DFT results

1. Cd1 Se2 Sn2 Te1 (#139): GGA-PBEsol V/N 26.6 A^3/atom
2. Ge2 N2 O1 (#44): r2SCAN+rVV10 bulk modulus B0 82 GPa
3. I-42d AgGaSe2(110) on I-42d CdGeAs2(110), fit 3: r2SCAN+rVV10 ideal work of adhesion 0.66 J m-2, closest atomic contact across the interface 2.40 Å, interface dipole 0.18 eV
4. orthorhombic Ba2In2O5(100) deposited on cubic SrTiO3(100): r2SCAN+rVV10 minimum distance across the interface d_min 1.84 Å, interface dipole -0.720 eV
5. Al1 Mg1 Zn2 (#63): r²SCAN unscreened Drude plasma energy 5.91 eV, minimum unscreened plasma energy over polarizations 4.73 eV, lowest plasmon energy 12.94 eV, LSPR quality factor −ε′/ε″ (λ = 633 nm) 0.41, αs (opaque sample) 26 %, light transmittance τv of a 10 nm layer 7 %
6. Na1 O7 Ra1 Sc1 Si2 (#11): r²SCAN Vzz at the Sc nucleus 0.92 ×10²¹ V/m², asymmetry parameter η of the Sc EFG tensor 0.54, magnitude of CQ(Sc) 4.88 MHz, highest-frequency Sc NQR line 1.01 MHz
7. Al1 Cl6 Sc1 (#5): r2SCAN+rVV10 formation energy relative to the convex hull 12 meV per atom, cohesive energy 4.15 eV atom⁻¹, density 2.47 g/cm3
8. Ca1 O6 Sc2 Ti1 (#146), Sc-site vacancy, at (0, 0, 0.72), Wyckoff 3a: HSE (remark: further charges may be stable) triple donor level (3+/2+) below Ec 4.59 eV, transition level (2+/0) above Ev 1.17 eV, transition level (2+/0) below Ec 4.03 eV, transition level (0/3−) above Ev 1.69 eV, transition level (0/3−) below Ec 3.52 eV
9. Ni1 Rb2 S4 Ti1 (#2): r2SCAN+rVV10 shifted to the HSE06 gap calculated onset energy in excess of the band gap Eg 0.06 eV, direct absorption onset at α = 10 μm⁻¹ 2.69 eV, coefficient of direct absorption for 589 nm light 0.00 per μm, η_max of an ideal 0.5 μm thick solar cell (direct transitions only) 9.9 %
10. tetragonal SrHfO3, substitutional Ir on the Sr site, 1 out of 6: SOGGA net spin magnetisation per cell 3 μB, maximum site-projected spin moment 2.267 μB
11. double perovskite Ba2ScSbO6, substitutional N on the O site: DD-RSH-CAM donor level (+/0) above Ev 2.28 eV, donor level (+/0) below Ec 4.57 eV, acceptor level (0/−) above Ev 3.21 eV, acceptor level (0/−) below Ec 3.64 eV
12. Au2 Gd1 In1 (110) (#225), 9.8 Å thick film: r²SCAN total magnetic moment per atom 1.82 μB per atom
13. P63mc ZnO(0001)A on P63/mmc WS2(0001): r2SCAN+rVV10 ideal work of separation (W_sep) 0.585 J m-2, minimum distance across the interface d_min 2.59 Å, interface dipole 0.517 eV
14. As1 Cu4 K1 S4 (#4): GGA-PBEsol ΔHf -0.40 eV atom⁻¹
15. Cd1 Cs1 Nd1 Te3 (#63): r2SCAN+rVV10 averaged Cs self-IFC 24 N/m, averaged Nd self-IFC 86 N/m, averaged Cd self-IFC 77 N/m, averaged Te self-IFC 78 N/m
16. LiEu2H4 (I4/mmm): r²SCAN optical dielectric constant (real part, 633 nm) 3.9, ε″(633 nm) 7.4